Calculated properties

Formula; Space group; Theory; Remark; Result
Ti2RhPtAl2; P-6m2; PBEsol; -; "cell volume V (6 atoms) 88.03 Å³; volume per atom 14.67 Å³"
cubic lanthanum titanium trioxide; Pm-3m; PBEsol; -; cell volume V (5 atoms) 59.68 Å³
Al2B2PSbAs2; P1; PBEsol; doubtful: it relaxed to a cell whose proportions differ from the given one's by over 8%; cell volume V (Z = 2) 295.9 Å³
tungsten(VI) oxide (WO3); R-3c; PET-OMat-S (machine-learned potential); -; "cell volume V (hexagonal axes, 24 atoms) 343.1 Å³; volume per atom 14.30 Å³"
Mg2ZnHgSe4; Cm; PBEsol; -; "cell volume V 413.2 Å³; number of formula units Z 2"
1T-HfSe2; P-3m1; LDA; -; cell volume V (3 atoms) 69.04 Å³
FrGdV2O7; R3m; r2SCAN; -; cell volume V (hexagonal axes, Z = 3) 678.1 Å³
Cu4S3; I4_1/amd; PET-OMat-S (machine-learned potential); -; cell volume V (28 atoms) 543.1 Å³